With PET-OMAD-S (machine-learned potential), we obtain for cubic In₃BP₄ (P4̄3m) a longitudinal sound velocity vl (polycrystalline) of 5.319 km s⁻¹, an aggregate shear-wave velocity VS of 2.898 km s⁻¹ and a Debye temperature ΘD from the average sound velocity of 347.9 K.

Calculations on L12 Ni₃Ge (Pm3̄m) with GGA-PBE (remark: without LO-TO splitting) yield a highest optical phonon frequency at Γ of 281 cm^-1.

Calculations on Ti3MoAl2N2 (P3m1) with GGA-PBEsol yield a phonon-limited basal-plane resistivity at 300 K of 17.43 μΩ·cm, a phonon resistivity ρph parallel to c at T = 300 K of 112.8 μΩ·cm, an electron-phonon interaction constant lambda of 0.237 and an electron mean free path (EMFP) at 300 K of 8.472 nm.

Calculations on Ba2MnCd2As2O2 (I4/mmm) with r²SCAN yield a mass per unit volume of 6.46 g cm⁻³ and a cohesive energy of 3.83 eV/atom.